BaSr2TeS2 in Cc, #9 by DFT-r2SCAN => cell volume V 789.9 Å³, number of formula units Z 4